Simulation summary

| Compound | Space group | Method | Result |
|---|---|---|---|
| In2Te5 | I4/m | PBEsol | cell volume (14 atoms) 464.7 Å³ |
| antiperovskite Mg3AsN | Pm-3m | HSEsol | unit cell volume 73.00 Å³; number of formula units Z 1; volume per atom 14.60 Å³ |
| In3GaP2As2 | C2 | r2SCAN | unit-cell volume 820.3 Å³; number of formula units Z 4; volume per atom 25.63 Å³ |
| aragonite-type SmBO3 | - | PBE | unit-cell volume (20 atoms) 231.8 Å³ |
| BaSrV2O7 | C2 | r2SCAN | cell volume V 380.7 Å³; number of formula units Z 2 |
| NbPt3 | P2_1/m | rVV10 | cell volume V 263.2 Å³; number of formula units Z 4; volume per atom 16.45 Å³ |
| ScTl | P4/mmm | r2SCAN | volume of the unit cell 45.86 Å³; number of formula units Z 1; volume per atom 22.93 Å³ |
| Nb2AsP | Cm | SevenNet-0 (machine-learned potential) | conventional cell volume 412.0 Å³; number of formula units Z 6 |
| LiTlCdSe3 | Cm | r2SCAN+rVV10 | cell volume 327.0 Å³; number of atoms in the cell 12; volume per atom 27.25 Å³ |
| In4SbAs3 | P-43m | WC | unit cell volume 242.5 Å³; number of formula units Z 1 |
| Mg2STe | R3m | r2SCAN | unit-cell volume (hexagonal axes, 12 atoms) 333.1 Å³ |
| NpRu2Zn | R-3m | PBE | volume of the conventional unit cell (hexagonal axes) 616.0 Å³; number of atoms in the cell 36 |